Ta2Pd in Fmmm was studied in r2SCAN meta-GGA, where its interband ε2 (0.5 eV) equals 59, its interband ε2 (0.75 eV) equals 42, its interband ε2 (1 eV) equals 35, its interband ε2 (1.25 eV) equals 34, its interband ε2 (1.5 eV) equals 34 and its interband ε2 (2 eV) equals 27.
Within r2SCAN+U, FeGaF5 in C2/m is found to have a net magnetic moment of 0.00 μB/atom.
Sr3InP in C2/m was studied in r2SCAN+rVV10, where its mean interband ε2 from 800 to 2500 nm equals 9.3.
Within r2SCAN meta-GGA, Ca2RhAu3Ge4 in P-4m2 is found to have a mean Bader charge (Ca) of 1.46 e, a mean Bader charge (Rh) of -0.55 e, a mean Bader charge (Au) of -0.95 e and a mean Bader charge (Ge) of 0.12 e.
LiTaTeO6 in R3 was studied in r2SCAN meta-GGA, where its net magnetic moment equals 0.00 μB/atom.
AgBiSn2Te4 in P2/m was studied in r2SCAN+rVV10, where its band centre from the Fermi level (filled shells, Sn 5s) equals -6.41 eV, its electrons per atom (filled shells, Sn 5p) equals 2.0, its electrons per atom (filled shells, Te 5s) equals 1.8, its band centre from the Fermi level (filled shells, Te 5s) equals -11.47 eV, its electrons per atom (filled shells, Te 5p) equals 4.4 and its band centre from the Fermi level (filled shells, Te 5p) equals -3.02 eV.
Mg3GaSn2 in Cmmm was studied in r2SCAN meta-GGA, where its electrons per atom (filled shells, Ga 4s) equals 1.6, its band centre from the Fermi level (filled shells, Ga 4s) equals -5.67 eV, its electrons per atom (filled shells, Ga 4p) equals 2.6, its band centre from the Fermi level (filled shells, Ga 4p) equals -3.24 eV, its electrons per atom (filled shells, Sn 5s) equals 1.7 and its band centre from the Fermi level (filled shells, Sn 5s) equals -7.20 eV.
C18H14N4O6Zn in P-1 was studied in r2SCAN+rVV10 shifted to the HSE06 gap, where its calculated onset above band gap equals 0.13 eV, its onset of direct absorption at 10 per μm equals 2.57 eV, its direct absorption at 589 nm equals 0.00 per μm and its efficiency of an ideal solar cell 0.5 μm thick by direct absorption equals 16.8 %.
Within r2SCAN+rVV10, a disordered solid solution of Mo0.5Nb0.5Se2 in P63/mmc is found to have a mixing energy of 12.5 meV/atom, an interaction parameter of 0.150 eV per shared site, a net spin moment of 0.06 μB/atom, a density of 6.51 g/cm³ and a volume above Vegard's law of -0.7 %.
Within HSE06 hybrid DFT, Cd3Zn4Se7 in R3 is found to have a lowest optical phonon at the zone centre (negative if imaginary) of 52.80 cm⁻¹.
Fr2OsF6 in P-3m1 was studied in r2SCAN meta-GGA, where its sizes of spin moments (with spin-orbit coupling, Os) equals 0.94 μB.
CsTbP4O12 in P21 was studied in HSE06 hybrid DFT (remark: 4f levels left out), where its calculated least direct gap equals 7.28 eV.
Sr5Al2Sn7 in C2/m was studied in r2SCAN meta-GGA, where its states at the Fermi level equals 0.32 per eV per atom.
Within r2SCAN+rVV10, La4GaSbN in Cmcm is found to have a mean interband ε2 from 800 to 2500 nm of 24.
Fe4Co3Ir in P4/mmm was studied in r2SCAN + spin-orbit coupling, where its spin magnetisation equals 2.28 T.
Within r2SCAN shifted to the HSE06 gap, BaCdPuO5 in C2/c is found to have a refractive index at long wavelengths of 2.07, an electronic permittivity of 4.28, a refractive index at 589 nm of 2.22, a birefringence at long wavelengths of 0.108, a birefringence at 589 nm of 0.310 and an onset of direct absorption at 1 per μm of 2.55 eV.
Within r2SCAN+U, ZnCrP2O7 in P-1 is found to have a mean on site force constant (Zn) of 125 N/m, a mean on site force constant (Cr) of 211 N/m, a mean on site force constant (P) of 1010 N/m and a mean on site force constant (O) of 366 N/m.
Within r2SCAN meta-GGA, KTaO3 in R-3 (remark: doubtful: two programs disagree under PBEsol) is found to have a static dielectric constant of 9.8. When KTaO3 (cubic perovskite, Pm-3m) is measured, the static permittivity is 243 (at 1 MHz).
ScZr2P in Cmcm was studied in r2SCAN meta-GGA, where its net magnetic moment equals 0.00 μB/atom.
Within r2SCAN meta-GGA, LaSnOS2 in P4/nmm is found to have a unscreened plasma energy of free electrons of 3.28 eV, a least unscreened plasma energy over polarisations of 0.21 eV, a lowest plasmon of 1.27 eV, an interband onset of 1.19 eV, a width of clear window above plasmon of 0.00 eV and a sunlight absorbed by an opaque piece of 67 %.
V(PO4)(OH) in P-1 was studied in r2SCAN+U, where its shear modulus equals 50 GPa and its Young's modulus equals 126 GPa.
Within r2SCAN meta-GGA, Mg3Pd12Ag in P4/mmm is found to have a states at the Fermi level per eV per atom of its element (Pd 4d) of 1.07 and a states at the Fermi level per eV per atom of its element (Ag 4d) of 0.073.
SrIrAs2 in Cmcm was studied in r2SCAN meta-GGA, where its formation energy equals -0.82 eV/atom.
Within DFT (PBEsol), Va_O^× in ZnO in Pm-3n (Zn-rich environment, 24 atoms per supercell) is found to have a formation energy of 1.03 eV.